Within r2SCAN meta-GGA, NaAgS2O3·H2O in Pc is found to have an energy above hull of 47 meV/atom, a cohesive energy of 3.76 eV/atom and a density of 3.19 g/cm³.

Within r2SCAN+rVV10, C₂₀H₁₃BrClN₃O in P1̄, #2 is found to have an energy above hull of 318 meV/atom, a cohesive energy of 5.25 eV/atom and a density of 1.71 g/cm³.

Within r2SCAN meta-GGA, PdSi₃P₄ in I4̄2m, #121 is found to have an energy above hull of 39 meV/atom, a cohesive energy of 4.21 eV/atom and a density of 3.58 g/cm³.

Within r2SCAN+rVV10, SbCl₃ in Pnma, #62 is found to have an energy above hull of 0.0 meV/atom, a cohesive energy of 2.78 eV/atom, a density of 3.35 g/cm³ and a formation energy with spin-orbit coupling of -1.091 eV/atom. As measured, it has a cohesive energy of 2.61 eV per atom (heats of formation), a density of 3.06 g/cm³ (293 K) and a formation enthalpy of -377 kJ/mol.

K₄Ag₃O₆ in C2/m, #12 was studied in r2SCAN meta-GGA, where its energy above hull equals 7 meV/atom, its cohesive energy equals 3.11 eV/atom and its density equals 3.96 g/cm³.

Within r2SCAN meta-GGA, YAgO₂ in Pnma, #62 is found to have an energy above hull of 57 meV/atom, a cohesive energy of 5.59 eV/atom and a density of 6.45 g/cm³.

Within r2SCAN meta-GGA, Cs₅Au₄At in I4/m, #87 is found to have an energy above hull of 63 meV/atom, a density of 5.37 g/cm³ and a formation energy with spin-orbit coupling of -0.476 eV/atom.

Cs₂HgMnBr₆ in Fm3̄m, #225 was studied in r2SCAN+U+rVV10, where its energy above hull equals 24 meV/atom, its density equals 5.11 g/cm³ and its formation energy with spin-orbit coupling equals -1.385 eV/atom.

Within r2SCAN meta-GGA, SrGaSbO in P63mc is found to have an energy above hull of 7 meV/atom, a cohesive energy of 4.16 eV/atom, a density of 5.16 g/cm³ and a formation energy with spin-orbit coupling of -1.650 eV/atom.

Na₂AgICl₆ in P1, #1 was studied in r2SCAN+rVV10, where its energy above hull equals 70 meV/atom, its cohesive energy equals 2.55 eV/atom, its density equals 2.99 g/cm³ and its formation energy with spin-orbit coupling equals -1.071 eV/atom.

LaSc(PO₄)₂ in P3̄m1, #164 was studied in r2SCAN meta-GGA, where its energy above hull equals 62 meV/atom, its cohesive energy equals 6.29 eV/atom and its density equals 3.87 g/cm³.

Within r2SCAN meta-GGA, Mg₃HgS₄ in Pmn2₁, #31 is found to have an energy above hull of 29 meV/atom, a cohesive energy of 3.47 eV/atom, a density of 3.55 g/cm³ and a formation energy with spin-orbit coupling of -1.292 eV/atom.

Within r2SCAN+U, AlNpO₃ in R3̄c, #167 is found to have an energy above hull of 0.0 meV/atom and a density of 9.74 g/cm³.

Na₃(SeO₄)F in P4̄3m, #215 was studied in r2SCAN meta-GGA, where its energy above hull equals 38 meV/atom, its cohesive energy equals 3.78 eV/atom and its density equals 3.07 g/cm³.

GaRhCl₆ in C2, #5 was studied in r2SCAN+rVV10, where its energy above hull equals 0.0 meV/atom, its cohesive energy equals 3.26 eV/atom and its density equals 3.58 g/cm³.

KSm(SO₄)₂·H₂O in P2₁/c, #14 was studied in r2SCAN meta-GGA (remark: 4f levels left out), where its energy above hull equals 2 meV/atom and its density equals 3.48 g/cm³.